DFT results

| Formula | Space group | Theory | Result |
|---|---|---|---|
| Y₃RhO₆ | R3̄, no. 148 | r2SCAN with spin–orbit coupling | spin-splitting energy ΔE (VB) 0.00 meV; valence-band spin-splitting coefficient α 0.00 eV Å; CB spin splitting 0.00 meV; spin-splitting coefficient α_CB 0.00 eV Å |
| C8H10Br2N6Zn | P-1 | r2SCAN with spin–orbit coupling | spin-splitting energy ΔE (VB) 0.00 meV; valence-band spin-splitting coefficient α 0.00 eV Å; CB spin splitting 0.00 meV; spin-splitting coefficient α_CB 0.00 eV Å |
| Sr₄GeP₄ | P4₂/nmc, no. 137 | r2SCAN with spin–orbit coupling | spin-splitting energy ΔE (VB) 0.00 meV; valence-band spin-splitting coefficient α 0.00 eV Å; CB spin splitting 0.00 meV; spin-splitting coefficient α_CB 0.00 eV Å |
| Nb4Pt5Sn5 | I-4 | r2SCAN with spin–orbit coupling | spin-splitting energy ΔE (VB) 14 meV; valence-band spin-splitting coefficient α 0.12 eV Å; CB spin splitting 6 meV; spin-splitting coefficient α_CB 0.11 eV Å |
| BaTiSi₂O₇ | C2, no. 5 | r2SCAN with spin–orbit coupling | spin-splitting energy ΔE (VB) 3 meV; CB spin splitting 0.00 meV |
| RbGaCl₃ | P2₁/c, no. 14 | r2SCAN with spin–orbit coupling | spin-splitting energy ΔE (VB) 0.00 meV; valence-band spin-splitting coefficient α 0.00 eV Å; CB spin splitting 0.00 meV; spin-splitting coefficient α_CB 0.00 eV Å |
| Na₂Ba₂B₁₀O₁₇(OH)₂ | C2, no. 5 | r2SCAN with spin–orbit coupling | spin-splitting energy ΔE (VB) 0.00 meV; CB spin splitting 0.00 meV |
| SiH4Te | Amm2 | r2SCAN with spin–orbit coupling | spin-splitting energy ΔE (VB) 0.00 meV; valence-band spin-splitting coefficient α 0.09 eV Å; CB spin splitting 0.00 meV |
| K₂MgThTe₄ | P2/m, no. 10 | r2SCAN with spin–orbit coupling | spin-splitting energy ΔE (VB) 0.00 meV; valence-band spin-splitting coefficient α 0.00 eV Å; CB spin splitting 0.00 meV; spin-splitting coefficient α_CB 0.00 eV Å |
| Fr₂AuBr₇ | I4/mmm, no. 139 | r2SCAN with spin–orbit coupling | spin-splitting energy ΔE (VB) 0.00 meV; valence-band spin-splitting coefficient α 0.00 eV Å; CB spin splitting 0.00 meV; spin-splitting coefficient α_CB 0.00 eV Å |
| C₁₃H₁₀Cl₂N₂O | P1̄, no. 2 | r2SCAN with spin–orbit coupling | spin-splitting energy ΔE (VB) 0.00 meV; valence-band spin-splitting coefficient α 0.00 eV Å; CB spin splitting 0.00 meV; spin-splitting coefficient α_CB 0.00 eV Å |
| PbSO₄ | Pnma, no. 62 | r2SCAN with spin–orbit coupling | spin-splitting energy ΔE (VB) 0.00 meV; valence-band spin-splitting coefficient α 0.00 eV Å; CB spin splitting 0.00 meV; spin-splitting coefficient α_CB 0.00 eV Å |
| Rb2Ca(SeO3)2 | R-3m | r2SCAN with spin–orbit coupling | spin-splitting energy ΔE (VB) 0.00 meV; valence-band spin-splitting coefficient α 0.00 eV Å; CB spin splitting 0.00 meV; spin-splitting coefficient α_CB 0.00 eV Å |
| CsGeI₂Br | Cm, no. 8 | r2SCAN with spin–orbit coupling | spin-splitting energy ΔE (VB) 0.00 meV; valence-band spin-splitting coefficient α 0.26 eV Å; CB spin splitting 24 meV; spin-splitting coefficient α_CB 0.81 eV Å |
| C₁₇H₁₂ClNO₅ | P1̄, no. 2 | r2SCAN with spin–orbit coupling | spin-splitting energy ΔE (VB) 0.00 meV; valence-band spin-splitting coefficient α 0.00 eV Å; CB spin splitting 0.00 meV; spin-splitting coefficient α_CB 0.00 eV Å |
| KH₂At | P2₁/m, no. 11 | r2SCAN with spin–orbit coupling | spin-splitting energy ΔE (VB) 0.00 meV; valence-band spin-splitting coefficient α 0.00 eV Å; CB spin splitting 0.00 meV; spin-splitting coefficient α_CB 0.00 eV Å |
| K₂PdBr₂Cl₂ | Cmmm, no. 65 | r2SCAN with spin–orbit coupling | spin-splitting energy ΔE (VB) 0.00 meV; valence-band spin-splitting coefficient α 0.00 eV Å; CB spin splitting 0.00 meV; spin-splitting coefficient α_CB 0.00 eV Å |
| Hf₂ON₂ | P1, no. 1 | r2SCAN with spin–orbit coupling | spin-splitting energy ΔE (VB) 22 meV; CB spin splitting 0.00 meV |
| YAg₅Cl₈ | I4̄, no. 82 | r2SCAN with spin–orbit coupling | spin-splitting energy ΔE (VB) 20 meV; CB spin splitting 0.00 meV |
| C₂H₆N₂S | P1̄, no. 2 | r2SCAN with spin–orbit coupling | spin-splitting energy ΔE (VB) 0.00 meV; valence-band spin-splitting coefficient α 0.00 eV Å; CB spin splitting 0.00 meV; spin-splitting coefficient α_CB 0.00 eV Å |
| Fr2LiYBr6 | Fm-3m | r2SCAN with spin–orbit coupling | spin-splitting energy ΔE (VB) 0.00 meV; valence-band spin-splitting coefficient α 0.00 eV Å; conduction-band spin-orbit splitting Δ_SO 0.059 eV; CB spin splitting 0.00 meV; spin-splitting coefficient α_CB 0.00 eV Å |
| RbAlF₄ | I4/mcm, no. 140 | r2SCAN with spin–orbit coupling | spin-splitting energy ΔE (VB) 0.00 meV; valence-band spin-splitting coefficient α 0.00 eV Å; CB spin splitting 0.00 meV; spin-splitting coefficient α_CB 0.00 eV Å |
| Sr₃LaRhO₆ | R3̄c, no. 167 | r2SCAN with spin–orbit coupling | spin-splitting energy ΔE (VB) 0.00 meV; valence-band spin-splitting coefficient α 0.00 eV Å; CB spin splitting 0.00 meV; spin-splitting coefficient α_CB 0.00 eV Å |
| NaHgReO₄ | Cmcm, no. 63 | r2SCAN with spin–orbit coupling | spin-splitting energy ΔE (VB) 0.00 meV; valence-band spin-splitting coefficient α 0.00 eV Å; CB spin splitting 0.00 meV; spin-splitting coefficient α_CB 0.00 eV Å |
| K₃ClF₂ | Immm, no. 71 | r2SCAN with spin–orbit coupling | spin-splitting energy ΔE (VB) 0.00 meV; valence-band spin-splitting coefficient α 0.00 eV Å; CB spin splitting 0.00 meV; spin-splitting coefficient α_CB 0.00 eV Å |
| CsYTe₃O₈ | R3̄, no. 148 | r2SCAN with spin–orbit coupling | spin-splitting energy ΔE (VB) 0.00 meV; valence-band spin-splitting coefficient α 0.00 eV Å; CB spin splitting 0.00 meV; spin-splitting coefficient α_CB 0.00 eV Å |
| CsP3O8 | P-3 | r2SCAN with spin–orbit coupling | spin-splitting energy ΔE (VB) 0.00 meV; valence-band spin-splitting coefficient α 0.00 eV Å; CB spin splitting 0.00 meV; spin-splitting coefficient α_CB 0.00 eV Å |
| AgW₃O₉F | Cc, no. 9 | r2SCAN with spin–orbit coupling | spin-splitting energy ΔE (VB) 22 meV; valence-band spin-splitting coefficient α 0.06 eV Å; CB spin splitting 280 meV |
| Ba₅Cd₂Sb₄O₂ | C2/m, no. 12 | r2SCAN with spin–orbit coupling | spin-splitting energy ΔE (VB) 0.00 meV; valence-band spin-splitting coefficient α 0.00 eV Å; CB spin splitting 0.00 meV; spin-splitting coefficient α_CB 0.00 eV Å |
| LaMoB4 | Pbam | r2SCAN with spin–orbit coupling | spin-splitting energy ΔE (VB) 0.00 meV; valence-band spin-splitting coefficient α 0.00 eV Å; CB spin splitting 0.00 meV; spin-splitting coefficient α_CB 0.00 eV Å |
| SrBPO5 | P3121 | r2SCAN with spin–orbit coupling | spin-splitting energy ΔE (VB) 0.00 meV; CB spin splitting 0.00 meV |